Compound & Space group & Functional & Calculated bandgap energy [eV] \\
\hline
CdSnO$_2$ & P2$_1$/m & WC & 0.8 \\